Si3As4O12 [P1, #1]
functional: r2SCAN+rVV10
change of the mean refractive index with pressure: 23.21 10⁻³ per GPa
largest stress-optic coefficient: 14 per TPa
largest acousto-optic figure of merit for longitudinal sound: 24.62 10⁻¹⁵ s³/kg
largest Brillouin figure n⁷p²/ρv: 388.5 10⁻⁹ m² s/kg